Computed values

Calculations on monoclinic Fe4Co4Si3Ge in #6 with PET-OMat-S (machine-learned potential) yield a B0 of 175 GPa.
Calculations on the (1-10) surface of triclinic Cs3(P2O2F10)(PF6) in #2 with r2SCAN yield a surface energy γ of 0.10 J/m^2.
Calculations on beta-GaSe in P63/mmc (+0.75% uniaxial strain along [1-100]) with r²SCAN+D3(BJ) yield a lowest optical phonon frequency at Γ (imaginary shown as negative) of 17.61 cm⁻¹.
With PBEsol, we obtain for hafnium replacing titanium (site 1 of 2) in rhombohedral strontium titanium oxide (SrTi4O8) in #166 (1 in 8) a density of states within about 0.4 eV of the Fermi energy of 0.585 states/eV per atom.